Computed values

[r2SCAN meta-GGA] NiMoF6 (R-3): total magnetic moment = 0.00 μB/formula unit
[r2SCAN meta-GGA] YIn2 (I41/amd): total spin moment = 0.00 μB per formula unit
[r2SCAN+rVV10] ArTl2ThN2 (R-3m, #166): total spin moment = 0.00 μB per formula unit
[r2SCAN+rVV10] BiAu3I4Br2 (P-1, #2): magnetic moment = 0.00 μB per formula unit
[LAK] α-NaFeO2 (R-3m) (remark: not the ground state): total magnetic moment = 5.0 μB/formula unit
[r2SCAN meta-GGA] Mg2Mn2S3Se (C2/m): total magnetic moment = 0.00 μB/formula unit
[r2SCAN+rVV10] MgZnSb2 (P2_12_12_1, #19): magnetic moment = 0.00 μB per formula unit
[DFT-LDA] InNi3 (Pmmm): total magnetic moment per formula unit = 0.00 μB